{"formula": "Ag2BeSnSe4", "sg": "I-42m", "xc": "HSE", "assured valence-band density of states effective mass at the HSE06 level [m_e]": 0.42}